First-principles data

| Compound | Symmetry | Theory | Result |
|---|---|---|---|
| Y7NiSe5 | Cmcm | DFT (r2SCAN) | zz component of the Ni electric-field-gradient tensor in its principal axis system 4.79 ×10²¹ V/m²; EFG asymmetry parameter η at the Ni site 0.96; magnitude of CQ(Ni) 18.7 MHz; maximum nickel nuclear quadrupole resonance (NQR) frequency 10.7 MHz |
| KAgCmTe3 | Cmcm | r2SCAN+rVV10 | zz component of the K electric-field-gradient tensor in its principal axis system -0.13 ×10²¹ V/m²; EFG asymmetry parameter η at the K site 0.43; magnitude of CQ(K) 0.183 MHz; maximum potassium nuclear quadrupole resonance (NQR) frequency 0.094 MHz; zz component of the Ag electric-field-gradient tensor in its principal axis system -2.36 ×10²¹ V/m²; EFG asymmetry parameter η at the Ag site 0.56 |
| Al2 Fe1 Pt1 | P4/mmm | DFT (r2SCAN) | zz component of the Fe electric-field-gradient tensor in its principal axis system -6.00 ×10²¹ V/m²; EFG asymmetry parameter η at the Fe site 0.00; zz component of the Al electric-field-gradient tensor in its principal axis system -0.44 ×10²¹ V/m²; EFG asymmetry parameter η at the Al site 0.60; magnitude of CQ(Al) 1.54 MHz; maximum aluminum nuclear quadrupole resonance (NQR) frequency 0.436 MHz |
| LaFe4Sn6 | I-42m | DFT (r2SCAN) | zz component of the La electric-field-gradient tensor in its principal axis system 7.00 ×10²¹ V/m²; EFG asymmetry parameter η at the La site 0.00; magnitude of CQ(La) 34.8 MHz; maximum lanthanum nuclear quadrupole resonance (NQR) frequency 7.47 MHz; zz component of the Fe electric-field-gradient tensor in its principal axis system -4.81 ×10²¹ V/m²; EFG asymmetry parameter η at the Fe site 0.31 |
| C₁₄H₁₈N₂OS | P-1 | r2SCAN+rVV10 | zz component of the O electric-field-gradient tensor in its principal axis system -15.1 ×10²¹ V/m²; EFG asymmetry parameter η at the O site 0.09; magnitude of CQ(O) 9.32 MHz; maximum oxygen nuclear quadrupole resonance (NQR) frequency 2.79 MHz; zz component of the S electric-field-gradient tensor in its principal axis system 20.4 ×10²¹ V/m²; EFG asymmetry parameter η at the S site 0.76 |
| Sc6Cu5In | Cmmm | DFT (r2SCAN) | zz component of the In electric-field-gradient tensor in its principal axis system -2.16 ×10²¹ V/m²; EFG asymmetry parameter η at the In site 0.41; magnitude of CQ(In) 40.3 MHz; maximum indium nuclear quadrupole resonance (NQR) frequency 6.62 MHz |
| Mg5GaSn | P4/mmm | DFT (r2SCAN) | zz component of the Ga electric-field-gradient tensor in its principal axis system 5.91 ×10²¹ V/m²; EFG asymmetry parameter η at the Ga site 0.00; magnitude of CQ(Ga) 24.4 MHz; maximum gallium nuclear quadrupole resonance (NQR) frequency 12.2 MHz; zz component of the Sn electric-field-gradient tensor in its principal axis system -2.73 ×10²¹ V/m²; EFG asymmetry parameter η at the Sn site 0.00 |
| C₁₁H₈BrN₃O | P-1 | r2SCAN+rVV10 | zz component of the O electric-field-gradient tensor in its principal axis system -15.4 ×10²¹ V/m²; EFG asymmetry parameter η at the O site 0.19; magnitude of CQ(O) 9.54 MHz; maximum oxygen nuclear quadrupole resonance (NQR) frequency 2.84 MHz; zz component of the Br electric-field-gradient tensor in its principal axis system 73.8 ×10²¹ V/m²; EFG asymmetry parameter η at the Br site 0.05 |